Calculated properties

Crystal, Symmetry, Method, Result
D019 AlMg3, -, MEAM (force field), unit-cell volume (Z = 2) 172.0 Å³
ZnNi3O4, P-3m1, r2SCAN+U, unit-cell volume (72 atoms) 668.9 Å³
Pt2WTiSi4, P2/m, PET-OMat-S (machine-learned potential), unit-cell volume (8 atoms) 120.1 Å³
InHgAsS, R3m, GGA-PBEsol, "unit-cell volume (hexagonal axes, Z = 3) 323.6 Å³"
C22H16AgN2O8S8, P-1, r2SCAN+rVV10, unit-cell volume 647.5 Å³; number of atoms in the cell 57
ReMo2WSe8, Pmm2, PBE+D3(BJ), unit-cell volume (12 atoms) 235.9 Å³
Sc2La2SrO7, I4/mmm, HSE, unit-cell volume (24 atoms) 339.4 Å³
AgMo3, Cmmm, PET-OMat-S (machine-learned potential), unit-cell volume 129.7 Å³; number of formula units Z 2
Ba2TiO3H, Immm, BEEF-vdW, unit-cell volume 220.0 Å³; number of atoms in the cell 14
Ga3Zr5Ac, Pbcm, r²SCAN, unit-cell volume (Z = 8) 1621 Å³
Mg4Te3S, P-43m, r²SCAN, unit-cell volume 244.4 Å³; number of formula units Z 1
Ti3SSe3Te2, P3m1, rev-vdW-DF2, unit-cell volume 205.4 Å³; number of atoms in the cell 9
Ni3IrSc2, R-3m, PET-OMat-S (machine-learned potential), "unit-cell volume (hexagonal axes, 18 atoms) 259.9 Å³; volume per atom 14.44 Å³"
BaSiN2, I-42d, PET-MAD-S 1.6 (machine-learned potential), unit-cell volume (16 atoms) 229.4 Å³; volume per atom 14.34 Å³
Al7P2As5, R3m, r²SCAN, unit-cell volume (hexagonal axes) 932.1 Å³; number of formula units Z 3
MnAg2LiCl6, P1, r2SCAN+U, unit-cell volume 232.9 Å³; number of formula units Z 1; volume per atom 23.29 Å³